DFT results

## ordered SnTe₀.₂₅Se₁.₇₅ (space group No. 160)
r2SCAN+rVV10 results
energy of formation: -0.4 eV per atom

## ScMoAl (space group Imma)
DFT (r2SCAN) results
energy of formation: -0.3 eV per atom

## SnCdCu₂STe₃ (space group No. 8)
DFT-PBEsol results
energy of formation: -0.2 eV per atom